Simulation summary

With DFT (r2SCAN), we obtain for Rb<sub>3</sub>Sc(BO<sub>3</sub>)<sub>2</sub> (space group Fd-3m) a volume of the unit cell of 3656 Å³, a number of formula units Z of 16 and a volume per atom of 19.04 Å³.
Calculations on LaAlB<sub>2</sub>O<sub>6</sub> (space group R-3) with DFT (r2SCAN) yield a volume of the unit cell (hexagonal axes, 30 atoms) of 316.4 Å³.
Calculations on GeAsSe (space group C2/m) with rVV10 yield a volume of the unit cell (12 atoms) of 311.0 Å³.
With DFT-PBEsol, we obtain for the Y-Rh-Ni-In compound YRhNiIn (space group Imm2) a volume of the unit cell (Z = 2) of 137.3 Å³.
Calculations on lithium nickel tin oxide (Li<sub>8</sub>Ni<sub>15</sub>Sn<sub>4</sub>O<sub>27</sub>) (space group P1) with r2SCAN+U yield a volume of the unit cell (Z = 1) of 513.5 Å³ and a volume per atom of 9.510 Å³.
With MACE-MPA-0 (machine-learned potential), we obtain for the Ta-Mo-Co-Al compound TaMoCo<sub>4</sub>Al<sub>2</sub> (space group P4/mmm) a volume of the unit cell of 102.4 Å³ and a number of atoms in the cell of 8.
Calculations on HfIrCu (space group Cmcm) with vdW-DF3-opt1 yield a volume of the unit cell (12 atoms) of 190.0 Å³.
Calculations on half-Heusler ZrCoSb with hybrid DFT (HSE06) yield a volume of the unit cell (12 atoms) of 219.1 Å³.
With DFT (r2SCAN), we obtain for the La-Hf-Fe compound LaHfFe<sub>2</sub> (space group P2/m) a volume of the unit cell of 1591 Å³, a number of formula units Z of 20 and a volume per atom of 19.89 Å³.
With DFT-PBEsol, we obtain for the W-Ta-Ag compound WTa<sub>5</sub>Ag<sub>2</sub> (space group P-4m2) a volume of the unit cell of 136.6 Å³ and a number of formula units Z of 1.
Calculations on rock-salt AlN with DFT-PBE yield a volume of the unit cell of 67.87 Å³ and a number of atoms in the cell of 8.
Calculations on Bi2O3 (space group Pnma) with DFT (r2SCAN) yield a volume of the unit cell of 331.8 Å³ and a number of formula units Z of 4.
With DFT-PBEsol, we obtain for Al5P2As2Sb (space group R3m) a volume of the unit cell (hexagonal axes) of 692.0 Å³, a number of atoms in the cell of 30 and a volume per atom of 23.07 Å³.
With DFT-PBE, we obtain for Sr7CaSn8O24 (space group Pm-3m) a volume of the unit cell (40 atoms) of 553.8 Å³.
With DFT (LDA), we obtain for rubidium mercury aluminum fluoride (RbHgAlF<sub>6</sub>) (space group P312) a volume of the unit cell of 148.5 Å³, a number of formula units Z of 1 and a volume per atom of 16.50 Å³.
Calculations on Sc<sub>6</sub>AsN<sub>5</sub> (space group P31m) with DFT-PBEsol yield a volume of the unit cell (12 atoms) of 185.3 Å³.
With DFT (r2SCAN), we obtain for Co2HfGe2 (space group I4/mmm) a volume of the unit cell (Z = 2) of 141.6 Å³.
Calculations on potassium copper scandium sulfide (KCuSc<sub>2</sub>S<sub>4</sub>) (space group R3m) with r2SCAN+rVV10 yield a volume of the unit cell (hexagonal axes, Z = 3) of 485.0 Å³ and a volume per atom of 20.21 Å³.
With HSEsol, we obtain for LaPo (space group Fm-3m) a volume of the unit cell (Z = 4) of 280.3 Å³.
With r2SCAN+U, we obtain for Sr3(VO)2(AsO4)4 (space group P1) a volume of the unit cell of 358.0 Å³, a number of formula units Z of 1 and a volume per atom of 13.26 Å³.
With DFT-PBE, we obtain for rock-salt AgCl (space group Fm-3m) a volume of the unit cell of 176.7 Å³ and a number of atoms in the cell of 8.
With MACE-MPA-0+D3(BJ) (machine-learned potential), we obtain for barium bismuth tantalum oxide (Ba<sub>2</sub>BiTaO<sub>6</sub>) (space group R-3) a volume of the unit cell (hexagonal axes) of 481.2 Å³ and a number of atoms in the cell of 30.
With DFT-PBE, we obtain for Cu<sub>3</sub>S<sub>2</sub>Se (space group P3m1) a volume of the unit cell of 224.2 Å³ and a number of formula units Z of 2.
With DFT-PBEsol, we obtain for BNbO<sub>4</sub> (space group I4<sub>1</sub>/amd) a volume of the unit cell of 212.0 Å³, a number of formula units Z of 4 and a volume per atom of 8.833 Å³.